Simulation summary

cubic B$_6$Ba [Pm-3m] by DFT (PBEsol) → volume of the conventional unit cell 76.37 Å³, number of formula units Z 1
monoclinic HfN$_{12}$Y$_{10}$ [Cm] by DFT (r2SCAN) → volume of the conventional unit cell 653.7 Å³, number of formula units Z 2, volume per atom 14.21 Å³
orthorhombic Co$_5$Cu [Cmmm] by MACE-MPA-0 (machine-learned potential) → volume of the conventional unit cell (12 atoms) 133.2 Å³
monoclinic Br$_4$PSZr$_4$ [Pm] by DFT-LDA → volume of the conventional unit cell 219.3 Å³, number of atoms in the cell 10, volume per atom 21.93 Å³
NaPdO(AsO4) [C2/c] by DFT (r2SCAN) → volume of the conventional unit cell (Z = 4) 377.6 Å³, volume per atom 11.80 Å³
AsSeF [P21] by HSE06+D3(BJ) → volume of the conventional unit cell (Z = 2) 120.6 Å³
CaTi2O5 [Pnma] by hybrid DFT (HSE06) → volume of the conventional unit cell 382.7 Å³, number of formula units Z 4, volume per atom 11.96 Å³
trigonal AgCo$_2$Zr [P3] by DFT (r2SCAN) → volume of the conventional unit cell 358.3 Å³, number of formula units Z 6
monoclinic MnN$_4$VZn$_3$ [Cm] by DFT (r2SCAN) → volume of the conventional unit cell 1669 Å³, number of formula units Z 16
monoclinic AlIn$_3$O$_6$ [Pm] by SevenNet-l3i5 (machine-learned potential) → volume of the conventional unit cell (10 atoms) 127.6 Å³
rhombohedral Al$_4$As$_3$In$_3$P$_4$ [R3m] by PET-OMat-S (machine-learned potential) → volume of the conventional unit cell (hexagonal axes, 42 atoms) 1021 Å³
trigonal Ce$_2$O$_6$Sn [P-3m1] by DFT (PBEsol) → volume of the conventional unit cell (9 atoms) 112.3 Å³, volume per atom 12.47 Å³